Formula; Space group; Case; Method; Remark; Effective mass of electrons [m₀]
C6H9N3S2; P21, No. 4; -1.2% biaxial strain in the (001) plane; r²SCAN+D3(BJ); -; 2.70
YVSe2S2; P-1, No. 2; -; r²SCAN+rVV10; -; 2.30
Cs2AgF4; Cmce, No. 64; -; r²SCAN; -; 2.50
LiYbS2; R-3m; -; HSEsol; -; 0.40
C6H14CuO8; P21/c, No. 14; -; r²SCAN+rVV10; -; 5.50
NaRa2O6Br; Fm-3m, No. 225; -; r²SCAN; -; 0.47
KLaSn2O6; P4/mmm, No. 123; +1.2% uniaxial strain along [100]; r²SCAN; -; 0.23
Ir2Sn2SeS; Pc, No. 7; -1.2% biaxial strain in the (010) plane; HSE06; -; 2.43
Bi5O7F; P-1, No. 2; -; r²SCAN+rVV10; -; 1.10
WOBr4; I4/m, No. 87; -; r²SCAN+rVV10; -; 1.20
AgAuIn2Te4; I-42m; -; TASK; doubtful: the gap is so narrow that the bands may be inverted; 0.04
Mg2In2Se3Te2; P-3m1; on the lattice of Mg2In2S3Te2; r²SCAN+D3(BJ); -; 0.27
Pr2WN4; Fddd, No. 70; -; r²SCAN; -; 0.36
Rb3LuSc2Po6; C2/m, No. 12; -; HLE17; doubtful; 0.98
BaZnPt2O6; Amm2; -; r²SCAN; -; 1.00
SrLaGaS4; P21/m, No. 11; -; r²SCAN+rVV10; -; 0.62
Y3Sc2In2N7; I4/mmm; -; r²SCAN; -; 0.27
C2H4O2SSe; Pc; at 1.5 GPa; r²SCAN+D3(BJ); -; 0.92
Rb2SbCl3F2; P-1, No. 2; -; r²SCAN+rVV10; -; 1.20
CuRh2O6; Pmn21; -; r²SCAN; -; 2.10
Cs2Na3Br5; C2/m, No. 12; on the lattice of Rb2Na3Br5; mTASK; -; 0.66
TlCoCrF6; Cm, No. 8; -; r²SCAN+U; -; 2.30
Cs2KRbS6; Cm, No. 8; -; LDA; -; 0.68
Sb4SSe3Te2; R3m, No. 160; -2% biaxial strain in the (0001) plane; HSE06+D3; doubtful; 0.17
SnPbSi2O8; C2/m, No. 12; -; LDA; -; 0.26
NaVP2S6; Fdd2, No. 43; -; r²SCAN; -; 32.00
COS; R3m, No. 160; -; rVV10; -; 1.43
EuGa2I6; R3, No. 146; -; r²SCAN+rVV10; -; 1.30
LiYI4; P2/m, No. 10; -; r²SCAN+rVV10; -; 0.82
CaHg(CO3)2; R-3, No. 148; -; r²SCAN; -; 0.96
Au2TeBr6; R-3, No. 148; -; TM; -; 0.44
C26H18N8O6; P-1, No. 2; -; r²SCAN+rVV10; -; 7.60